We ran derived from the RPA on formation and cohesion (on r2SCAN's orbitals) on indium tin fluoride (InSnF$_{3}$) (#8) and found that its random-phase approximation (RPA) formation energy E$_{f}$ normalized per F atom is -3.42 eV.